Simulation summary

strontium metavanadate (space group C2/c, No. 15), hole carriers by r²SCAN+SOC (remark: The holes are so heavy that they may hop rather than move in bands, which the calculation assumes) => Seebeck coefficient at 300 K (doping 1e+18 per cm³) 798 μV/K, Seebeck coefficient at 300 K (doping 1e+19 per cm³) 600 μV/K, Seebeck coefficient at 300 K (doping 1e+20 per cm³) 402 μV/K, Seebeck coefficient at 300 K (doping 1e+21 per cm³) 210 μV/K
Cs$_3$VO$_8$C (space group Cm, No. 8), electrons as charge carriers by r²SCAN+SOC (remark: The electrons are so heavy that they may hop rather than move in bands, which the calculation assumes) => Seebeck coefficient at 300 K (doping 1e+18 per cm³) -696 μV/K, Seebeck coefficient at 300 K (doping 1e+19 per cm³) -498 μV/K, Seebeck coefficient at 300 K (doping 1e+20 per cm³) -301 μV/K, Seebeck coefficient at 300 K (doping 1e+21 per cm³) -113 μV/K
ordered Cd$_{0.2}$Zn$_{0.8}$S (space group P3m1, No. 156), hole carriers by HSE06+SOC => Seebeck coefficient at 300 K (doping 1e+18 per cm³) 487 μV/K, Seebeck coefficient at 300 K (doping 1e+19 per cm³) 295 μV/K, Seebeck coefficient at 300 K (doping 1e+20 per cm³) 130 μV/K, Seebeck coefficient at 300 K (doping 1e+21 per cm³) 31 μV/K
zinc blende cadmium sulphide, electrons as charge carriers by r²SCAN+SOC => Seebeck coefficient at 300 K (doping 1e+18 per cm³) -259 μV/K, Seebeck coefficient at 300 K (doping 1e+19 per cm³) -98 μV/K, Seebeck coefficient at 300 K (doping 1e+20 per cm³) -27 μV/K
Li$_2$KBO$_3$ (space group Pnma, No. 62), hole carriers by r²SCAN+SOC (remark: The holes are so heavy that they may hop rather than move in bands, which the calculation assumes) => Seebeck coefficient at 300 K (doping 1e+18 per cm³) 791 μV/K, Seebeck coefficient at 300 K (doping 1e+19 per cm³) 592 μV/K, Seebeck coefficient at 300 K (doping 1e+20 per cm³) 394 μV/K, Seebeck coefficient at 300 K (doping 1e+21 per cm³) 194 μV/K
bismuth(III) sulfide (space group R-3c, No. 167), hole carriers by r²SCAN+SOC (remark: The undoped crystal's own electrons and holes change the coefficient by 10 μV/K or more up to 10¹⁸ per cm³ at 600 K and up to 10¹⁹ at 900 K, and the second set's often at heavier doping and lower temperature too. Those values hang on the gap, and on giving electrons and holes the same relaxation time. r2SCAN usually makes a gap too narrow. HSE06 gives these bands a gap of 0.86 eV) => Seebeck coefficient at 300 K (doping 1e+18 per cm³) 419 μV/K, Seebeck coefficient at 300 K (doping 1e+19 per cm³) 227 μV/K, Seebeck coefficient at 300 K (doping 1e+20 per cm³) 68 μV/K, Seebeck coefficient at 300 K (doping 1e+21 per cm³) 23 μV/K
lithium peroxide (space group Immm, No. 71), electrons as charge carriers by r²SCAN+SOC => Seebeck coefficient at 300 K (doping 1e+18 per cm³) -603 μV/K, Seebeck coefficient at 300 K (doping 1e+19 per cm³) -406 μV/K, Seebeck coefficient at 300 K (doping 1e+20 per cm³) -218 μV/K, Seebeck coefficient at 300 K (doping 1e+21 per cm³) -80 μV/K
GaCsHP$_3$O$_{10}$ (space group C2, No. 5), electrons as charge carriers by r²SCAN+SOC => Seebeck coefficient at 300 K (doping 1e+18 per cm³) -403 μV/K, Seebeck coefficient at 300 K (doping 1e+19 per cm³) -212 μV/K, Seebeck coefficient at 300 K (doping 1e+20 per cm³) -68 μV/K
ScB$_2$C$_2$ (space group Pbam, No. 55), hole carriers by r²SCAN+SOC (remark: The undoped crystal's own electrons and holes change the coefficient by 10 μV/K or more up to 10²¹ per cm³ at 300 K, up to 10²¹ at 600 K and up to 10²¹ at 900 K, and the second set's often at heavier doping and lower temperature too. Those values, of which some even have their sign reversed, hang on the overlap, and on giving electrons and holes the same relaxation time. r2SCAN can close a real gap) => Seebeck coefficient at 300 K (doping 1e+18 per cm³) -3 μV/K, Seebeck coefficient at 300 K (doping 1e+19 per cm³) -3 μV/K, Seebeck coefficient at 300 K (doping 1e+20 per cm³) -3 μV/K, Seebeck coefficient at 300 K (doping 1e+21 per cm³) -3 μV/K
YVO4 (space group I41/amd), holes by r²SCAN+SOC => Seebeck coefficient at 300 K (doping 1e+18 per cm³) 714 μV/K, Seebeck coefficient at 300 K (doping 1e+19 per cm³) 516 μV/K, Seebeck coefficient at 300 K (doping 1e+20 per cm³) 320 μV/K, Seebeck coefficient at 300 K (doping 1e+21 per cm³) 142 μV/K
YRbCs$_2$F$_6$ (space group Fm-3m, No. 225), hole carriers by HSE06+SOC => Seebeck coefficient at 300 K (doping 1e+18 per cm³) 810 μV/K, Seebeck coefficient at 300 K (doping 1e+19 per cm³) 612 μV/K, Seebeck coefficient at 300 K (doping 1e+20 per cm³) 414 μV/K, Seebeck coefficient at 300 K (doping 1e+21 per cm³) 222 μV/K
AsS2 (space group P-1), electrons by r²SCAN+SOC => Seebeck coefficient at 300 K (doping 1e+18 per cm³) -601 μV/K, Seebeck coefficient at 300 K (doping 1e+19 per cm³) -404 μV/K, Seebeck coefficient at 300 K (doping 1e+20 per cm³) -218 μV/K, Seebeck coefficient at 300 K (doping 1e+21 per cm³) -74 μV/K
Mo$_2$TiSe$_4$S$_2$ (space group P3m1, No. 156), hole carriers by HSE06+SOC => Seebeck coefficient at 300 K (doping 1e+18 per cm³) -18 μV/K, Seebeck coefficient at 300 K (doping 1e+20 per cm³) 90 μV/K, Seebeck coefficient at 300 K (doping 1e+21 per cm³) 33 μV/K
WCa$_2$O$_5$ (space group C2, No. 5), electrons as charge carriers by r²SCAN+SOC => Seebeck coefficient at 300 K (doping 1e+18 per cm³) -653 μV/K, Seebeck coefficient at 300 K (doping 1e+19 per cm³) -456 μV/K, Seebeck coefficient at 300 K (doping 1e+20 per cm³) -265 μV/K, Seebeck coefficient at 300 K (doping 1e+21 per cm³) -107 μV/K
AgC3N2H6S (space group P-1), electrons by HSE06+SOC => Seebeck coefficient at 300 K (doping 1e+18 per cm³) -534 μV/K, Seebeck coefficient at 300 K (doping 1e+19 per cm³) -338 μV/K, Seebeck coefficient at 300 K (doping 1e+20 per cm³) -153 μV/K, Seebeck coefficient at 300 K (doping 1e+21 per cm³) -37 μV/K
ScAuCaSe$_3$ (space group P2$_1$/m, No. 11), electrons as charge carriers by r²SCAN+SOC (remark: The undoped crystal's own electrons and holes change the coefficient by 10 μV/K or more up to 10²⁰ per cm³ at 300 K, up to 10²⁰ at 600 K and up to 10²⁰ at 900 K, and the second set's often at heavier doping and lower temperature too. Those values, of which some even have their sign reversed, hang on the gap, and on giving electrons and holes the same relaxation time. r2SCAN usually makes a gap too narrow. HSE06 gives these bands a gap of 0.18 eV) => Seebeck coefficient at 300 K (doping 1e+18 per cm³) 26 μV/K, Seebeck coefficient at 300 K (doping 1e+19 per cm³) -20 μV/K, Seebeck coefficient at 300 K (doping 1e+20 per cm³) -109 μV/K, Seebeck coefficient at 300 K (doping 1e+21 per cm³) -14 μV/K